First-principles data

compound & symmetry & case & method & result \\
\hline
Ta$_{2}$RuPt & #139 & (100) face, thickness t = 4.0 Å & r2SCAN+D3(BJ)-ATM+SOC & density of states N(E) averaged over approximately E$_{F}$ ± 0.2 eV 0.935 states/eV per atom \\
HfZrIn & #129 & under biaxial strain of -3.6% in the (110) plane & PBEsol & density of states N(E) averaged over approximately E$_{F}$ ± 0.2 eV 0.833 states/eV per atom; strain energy 47.18 meV per atom; ⟨σ$_{∥}$⟩ (tension positive) -10.20 GPa \\